Formula	Space group	Method	Result
titanium molybdenum nitride TiMoN2	No. 166	GGA-PBE	unit cell volume (hexagonal axes) 117.9 Å³; number of atoms in the cell 12
yttrium molybdenum germanide Y2Mo3Ge4	No. 14	r²SCAN	conventional cell volume 318.6 Å³; number of atoms in the cell 18; volume per atom 17.70 Å³
Sc-Ir-Co-Al compound ScIrCoAl	No. 216	PET-OMat-S (machine-learned potential)	unit-cell volume (Z = 4) 230.3 Å³
Ru-Ni-Al compound RuNiAl2	No. 123	vdW-DF-cx	cell volume 50.74 Å³; number of formula units Z 1
Ir4Pt6Ni2CuAu3	No. 1	HSE	conventional cell volume 233.2 Å³; number of atoms in the cell 16
Cu2CoSiO5	C2/m	r²SCAN	volume of the conventional unit cell 404.9 Å³; number of atoms in the cell 36
MgCdF4	Cmmm	GGA-PBE	unit cell volume (12 atoms) 164.0 Å³; volume per atom 13.66 Å³
LaCmAu2	P21/m	r²SCAN	cell volume (8 atoms) 210.9 Å³; volume per atom 26.36 Å³
V4O5(PO4)2	No. 1	r²SCAN+U	unit cell volume (Z = 1) 201.2 Å³
In4P3As	No. 160	GGA-PBEsol	unit cell volume (hexagonal axes) 626.0 Å³; number of formula units Z 3
V6Mo5Ru	Immm	r²SCAN	unit-cell volume 338.6 Å³; number of formula units Z 2
ruthenium zirconium germanide Ru4Zr3Ge	No. 229	HSEsol	volume of the conventional unit cell 250.9 Å³; number of formula units Z 2